With PET-OMat-S (machine-learned potential), we obtain for WMo3 (P4/mmm) a cell volume V (4 atoms) of 63.55 Å³.

With HSE06, we obtain for Y4N2Br5Cl (Cm) a cell volume V of 664.9 Å³, a number of formula units Z of 2 and a volume per atom of 27.71 Å³.

Calculations on tetragonal In2AsSb2P5 (I-4m2, tetragonal) with PET-OMat-S (machine-learned potential) (remark: doubtful: it relaxed to a cell whose proportions differ from the given one's by over 8%) yield a cell volume V (20 atoms) of 513.1 Å³.

Calculations on CaF2-type cobalt disilicide with r²SCAN yield a cell volume V (12 atoms) of 150.2 Å³.

With r²SCAN, we obtain for Rh5Zn (Cmmm) a cell volume V of 164.4 Å³ and a number of formula units Z of 2.

Calculations on cubic AgIn5Se8 (F-43m, cubic) with r²SCAN+rVV10 yield a cell volume V (Z = 4) of 1465 Å³ and a volume per atom of 26.16 Å³.

With r²SCAN, we obtain for Y2O2(TeO3) (P21/c) a cell volume V of 526.1 Å³, a number of formula units Z of 4 and a volume per atom of 16.44 Å³.

With r²SCAN+D3(BJ), we obtain for C20H16Br4FeS8Se8 (P-1) a cell volume V (114 atoms) of 1791 Å³.

Calculations on monoclinic LuCd4O(BO3)3 (Cm, monoclinic) with BLYP yield a cell volume V of 453.2 Å³ and a number of atoms in the cell of 36.

Calculations on tetragonal PtZnSeTe (P4/mmm, tetragonal) with PET-OMAD-S (machine-learned potential) yield a cell volume V (4 atoms) of 80.06 Å³.

Calculations on rutile titanium dioxide (P42/mnm, tetragonal) with LDA yield a cell volume V of 60.74 Å³ and a number of formula units Z of 2.

Calculations on TaW2 (Fd-3m) with GGA-PBEsol yield a cell volume V (Z = 8) of 408.9 Å³ and a volume per atom of 17.04 Å³.

Calculations on cubic Laves phase NaAu2 with r²SCAN yield a cell volume V of 483.9 Å³ and a number of formula units Z of 8.

With r²SCAN+rVV10, we obtain for rhombohedral Sb4SeS2 (R-3m, rhombohedral) a cell volume V (hexagonal axes, Z = 3) of 566.5 Å³ and a volume per atom of 26.98 Å³.

Calculations on A15 Nb3Si (Pm-3n) with r²SCAN+rVV10 yield a cell volume V of 131.5 Å³ and a number of atoms in the cell of 8.

Calculations on rhombohedral MgHfZr4N6 (R-3m, rhombohedral) with r²SCAN yield a cell volume V (hexagonal axes, Z = 3) of 424.8 Å³.

With r²SCAN+U, we obtain for hexagonal KCrVF6 (P63mc, hexagonal) a cell volume V (18 atoms) of 277.7 Å³ and a volume per atom of 15.43 Å³.

With r²SCAN, we obtain for Sc8PtSn2 (C2/m) a cell volume V of 508.0 Å³ and a number of formula units Z of 2.

With GGA-PBEsol, we obtain for BaSrSc4O8 (P-31m) a cell volume V of 229.5 Å³, a number of formula units Z of 1 and a volume per atom of 16.40 Å³.

Calculations on orthorhombic IrAgCuIn (Pmmm, orthorhombic) with PET-MAD-S 1.6 (machine-learned potential) yield a cell volume V (4 atoms) of 62.21 Å³.

Calculations on tetragonal molybdenum monoarsenide (P4/nmm, tetragonal) with GGA-PBEsol yield a cell volume V of 61.15 Å³, a number of formula units Z of 2 and a volume per atom of 15.29 Å³.

With r²SCAN, we obtain for monoclinic sodium trihydrogen selenite (P21/c, monoclinic) a cell volume V (Z = 2) of 287.0 Å³.

Calculations on tetragonal In2GaAlSb4 (P-4m2, tetragonal) with GGA-PBEsol yield a cell volume V of 251.3 Å³ and a number of formula units Z of 1.

With GGA-PBE, we obtain for tetragonal Nb4N5 (I4/m, tetragonal) a cell volume V (Z = 2) of 203.6 Å³ and a volume per atom of 11.31 Å³.